Compound & Space group & Method & Result \\
\hline
SnGe3Se3Te & Cm & PET-OMat-S (machine-learned potential) & volume of the conventional unit cell 421.4 Å³; number of atoms in the cell 16; volume per atom 26.34 Å³ \\
C40 tantalum digermanide & - & vdW-DF-cx & volume of the conventional unit cell 145.8 Å³; number of atoms in the cell 9; volume per atom 16.20 Å³ \\
TiMo3 & P4/mmm, #123 & SG4 & volume of the conventional unit cell 61.05 Å³; number of formula units Z 1; volume per atom 15.26 Å³ \\
ytterbium oxyselenide & P-3m1, #164 & DFT-r2SCAN & volume of the conventional unit cell (5 atoms) 83.83 Å³; volume per atom 16.77 Å³ \\
SnSSe & P6_3mc, #186 & PBE+D3(BJ) & volume of the conventional unit cell 143.8 Å³; number of formula units Z 2 \\
CuCNO & P6_3mc, #186 & DFT-r2SCAN & volume of the conventional unit cell 97.65 Å³; number of atoms in the cell 8 \\
LaOI & P4/nmm & r²SCAN+rVV10 & volume of the conventional unit cell 157.6 Å³; number of formula units Z 2 \\
hafnium titanate & I-4m2, #119 & PBEsol+U & volume of the conventional unit cell (12 atoms) 153.9 Å³ \\
Ca2LaInSe4 & P2/m, #10 & r²SCAN0 & volume of the conventional unit cell 228.3 Å³; number of atoms in the cell 8; volume per atom 28.54 Å³ \\
indium antimonide & P4_2/mnm, #136 & PET-OMAD-S (machine-learned potential) & volume of the conventional unit cell 292.9 Å³; number of atoms in the cell 8; volume per atom 36.61 Å³ \\
sodium antimonite & Cc, #9 & DFT-r2SCAN & volume of the conventional unit cell (16 atoms) 251.7 Å³; volume per atom 15.73 Å³ \\
InBP2 & R3m & PET-MAD-S 1.6 (machine-learned potential) & volume of the conventional unit cell (hexagonal axes) 218.0 Å³; number of atoms in the cell 12 \\
W4Mn3 & R-3m, #166 & SevenNet-0 (machine-learned potential) & volume of the conventional unit cell (hexagonal axes, 21 atoms) 306.3 Å³ \\
Cs2SnPbCl6 & P4/mmm, #123 & DFT-PBEsol & volume of the conventional unit cell (Z = 1) 344.9 Å³ \\
Au3Cu3Sb2 & Pmm2, #25 & DFT-PBE & volume of the conventional unit cell (Z = 1) 148.2 Å³ \\
Bi6FeNb3O18 & P1, #1 & DFT-HSE06 & volume of the conventional unit cell 386.4 Å³; number of formula units Z 1 \\